Calculated properties

At the DFT (r2SCAN) level, Hf4CoCu (space group P4/mmm, tetragonal) shows a worst-axis ρ_0λ of 26.9 ×10⁻¹⁶ Ω m² and a degree of spin polarization of the current of 6 %.
At the DFT (r2SCAN) level, Ca3Ga2Si (space group Pnma, orthorhombic) shows a worst-axis ρ_0λ of 89.2 ×10⁻¹⁶ Ω m².
According to DFT (r2SCAN), La3ZnGe3 (space group Imm2, orthorhombic) has a worst-axis ρ_0λ of 296 ×10⁻¹⁶ Ω m².
At the DFT (r2SCAN) level, TiNi2Cu (space group Pmmn, orthorhombic) shows a worst-axis ρ_0λ of 21.8 ×10⁻¹⁶ Ω m².
According to DFT (r2SCAN), LaSc5In6 (space group Immm) has a worst-axis ρ_0λ of 29.0 ×10⁻¹⁶ Ω m².
At the DFT (r2SCAN) level, ScNbMo14 (space group Cmmm, orthorhombic) shows a worst-axis ρ_0λ of 11.7 ×10⁻¹⁶ Ω m².
At the DFT (r2SCAN) level, Cu2PSe3 (space group Imm2) shows a worst-axis ρ_0λ of 140 ×10⁻¹⁶ Ω m².
At the DFT (r2SCAN) level, Mg6In12Ga (space group R-3, rhombohedral) shows a worst-axis ρ_0λ of 13.3 ×10⁻¹⁶ Ω m².